1. largely disordered CdTc on amorphous HfSiO4 with 2 O/nm² between them: r²SCAN with HSE06 band edges (remark: a learned potential made the glass; doubtful) ΦBp 4.032 eV
2. Ni3Zr electrode on amorphous SiO2: r²SCAN with HSE06 band edges (remark: a learned potential made the glass; doubtful) ΦBp 5.29 eV
3. PdSi3 electrode on amorphous ZrO2: r²SCAN with HSE06 band edges (remark: a learned potential made the glass; doubtful) ΦBp 4.052 eV
4. film of tetragonal YB4(100) on emplectite BiCuS2(100): r²SCAN+rVV10 with HSE06 band edges (remark: this method failed a lab check: a barrier's change between two metals on one substrate) ΦBp 1.17 eV
5. InZr electrode on amorphous HfO2: r²SCAN with HSE06 band edges (remark: a learned potential made the glass; doubtful) ΦBp 4.273 eV
6. crystalline Pt3Cd on amorphous HfSiO4 with 7 O/nm² between them: r²SCAN with HSE06 band edges (remark: a learned potential made the glass; doubtful) ΦBp 2.823 eV
7. amorphous Ca0.7Hf0.3O1.3 on a GaN substrate: r²SCAN with hybrid band edges (remark: a learned potential made the glass) hole injection barrier 0.791 eV
8. Pd3Ta electrode on amorphous SiO2: r²SCAN with HSE06 band edges (remark: a learned potential made the glass; doubtful) ΦBp 4.858 eV
9. Pt3Lu electrode on amorphous HfO2: r²SCAN with HSE06 band edges (remark: a learned potential made the glass; doubtful) ΦBp 3.271 eV
10. crystalline WAlC2 on amorphous ZrO2 with 7 O/nm² between them: r²SCAN with HSE06 band edges (remark: a learned potential made the glass; doubtful) ΦBp 4.197 eV
11. CdNi electrode on amorphous Al2O3: r²SCAN with HSE06 band edges (remark: a learned potential made the glass; doubtful) ΦBp 4.49 eV
12. crystalline Ti3YC4 electrode on amorphous Al2O3, with 7 interfacial O atoms per nm²: r²SCAN with HSE06 band edges (remark: a learned potential made the glass; doubtful) ΦBp 4.035 eV
13. Rh3Fe on amorphous SiO2: r²SCAN with HSE06 band edges (remark: a learned potential made the glass; doubtful) ΦBp 4.634 eV
14. amorphous Al0.5Zr0.5O1.07N0.46 on 4H-SiC: r²SCAN with hybrid band edges (remark: a learned potential made the glass) hole injection barrier 1.32 eV
15. Pm-3n W(110) on I-43d Bi4Ge3O12(110): r²SCAN+rVV10 with HSE06 band edges (remark: this method failed a lab check: a barrier's change between two metals on one substrate) ΦBp 3.19 eV
16. amorphous Sc0.6Nd0.4O1.5 on a 4H-SiC substrate: r²SCAN with hybrid band edges (remark: a learned potential made the glass; 4f levels left out) hole injection barrier 2.329 eV